Calculated properties

When X2-Sc2SiO5 (space group C2/c) is calculated with DFT (r2SCAN), the highest phonon frequency ω_max is 1051 1/cm, the maximum longitudinal phonon frequency at the Gamma point is 1051 1/cm, the arithmetic mean of the phonon frequencies is 442 1/cm, the Debye temperature from the first moment of the phonon density of states is 848 K, the largest gap in the phonon spectrum is 138 1/cm and the zero-point energy is 82.2 meV per atom.
We ran r²SCAN+U shifted to the HSE06 gap on tetragonal Fe2PbF8 (space group I-42m) and found that its refractive index at 589 nm (E ⊥ c) is 1.71 and its refractive index n_c at 589 nm is 1.72.
We ran DFT (r2SCAN) on tetragonal SnIrRhTi (space group I-4m2) and found that its Rh–Sn nearest-neighbor distance is 2.76 Å, its Ti–Ir nearest-neighbor distance is 2.76 Å and its Ti–Rh nearest-neighbor distance is 2.76 Å.
When orthorhombic Sn4RhNiCa2 (space group Amm2) is calculated with DFT (r2SCAN), the interband ε_2 at 3 eV is 14 and the interband ε_2 at 5 eV is 8.0.
When the (001) surface of Ag2SiTe3 (space group P21/c) (ending in Ag over Te) is calculated with r²SCAN+rVV10, the surface energy is 0.32 J/m².
We ran r²SCAN+U on tetragonal NpCs4F10 (space group I4/m) and found that its Np–F nearest-neighbor distance is 2.12 Å and its Cs–F nearest-neighbor distance is 2.78 Å.
When berthierite (FeSb2S4) (space group Pnma) is calculated with AM05, the spin magnetic moment of Fe is 0.00 μB.
When a neutral Ga-on-Sb antisite (site 5 of 6) in monoclinic AlGa4InSb6 (space group Pm) (supercell size: 24 atoms, reference: pure elements) is calculated with DFT-PBEsol, the formation energy is 1.03 eV.